Computed values

Au4Al5Ga3 (P-43m) was studied in PBE, where its unit cell volume equals 225.6 Å³ and its number of formula units Z equals 1.
Within r²SCAN, cubic Ti<sub>2</sub>FeCo<sub>3</sub>Ga<sub>2</sub> (Pn-3m) is found to have a unit cell volume of 196.3 Å³ and a number of formula units Z of 2.
AlSb (F-43m) was studied in CHGNet 0.3.0+D3(BJ) (machine-learned potential), where its unit cell volume (8 atoms) equals 230.3 Å³.
Within HSE06+D3(BJ), C18H10Br2N2O4 (P21/c) is found to have a unit cell volume (Z = 2) of 832.9 Å³ and a volume per atom of 11.57 Å³.
cubic Cu<sub>4</sub>MgS<sub>3</sub> (P-43m) was studied in HSE06, where its unit cell volume (8 atoms) equals 125.8 Å³.
orthorhombic In<sub>3</sub>Ga<sub>3</sub>NSb<sub>5</sub> (Pmm2) was studied in r²SCAN, where its unit cell volume (Z = 1) equals 292.5 Å³ and its volume per atom equals 24.38 Å³.
Within PET-OMat-S (machine-learned potential), trigonal AlWCN (P3m1) is found to have a unit cell volume (Z = 1) of 47.75 Å³.
MgI2·2H2O (C2/m) was studied in r2SCAN+rVV10, where its unit cell volume (Z = 2) equals 310.3 Å³ and its volume per atom equals 17.24 Å³.